First-principles data

Rb4BaSb2 in R-3m, #166, element: Ba by r²SCAN+rVV10 -> minimum phonon wavenumber over q = 0 optical modes and cell-doubling modes (r²SCAN with a dispersion correction) -31 cm^-1